formula & space group & system & functional & remark & result \\
\hline
BaCu$_{2}$O$_{2}$ & I4$_{1}$/amd & - & DFT (PBEsol) & - & average κ$_{L}$ at room temperature 2.385 W/mK; κ$_{L}$ perpendicular to c at room temperature 2.572 W/mK; lattice thermal conductivity in the c direction at room temperature 2.013 W/mK; isotopically pure lattice thermal conductivity κ$_{pure}$ at room temperature, averaged over x, y and z 2.394 W/mK \\
beta-GaS & P6$_{3}$/mmc & O$_{\mathrm{S}}$, in the growth that favours it most & r2SCAN+rVV10 with HSE06 band edges & - & formation energy at the VBM for charge state +1 1.25 eV; formation energy at the VBM for charge state 0 0.70 eV; formation energy at the VBM for charge state -1 3.26 eV; formation energy at the VBM for charge state -2 5.86 eV \\
orthorhombic SnS & Pnma & - & r2SCAN with spin–orbit coupling & The undoped crystal's own electrons and holes change the coefficient by 10 μV/K or more up to 10¹⁸ per cm³ at 600 K and up to 10¹⁹ at 900 K, and the second set's often at heavier doping and lower temperature too. Those values hang on the gap, and on giving electrons and holes the same relaxation time. r2SCAN usually makes a gap too narrow. HSE06 gives these bands a gap of 0.66 eV & Seebeck coefficient along c at zero doping and T = 300 K -669 μV/K; Seebeck coefficient along c at zero doping and T = 600 K -432 μV/K; Seebeck coefficient along c at zero doping and T = 900 K -348 μV/K \\
Y$_{2}$Cu$_{3}$InGa$_{4}$ & P$\bar{4}$m2 & - & r2SCAN meta-GGA & - & absorptive part ε$_{2}$ of the interband dielectric function averaged from 800 to 2500 nm 28 \\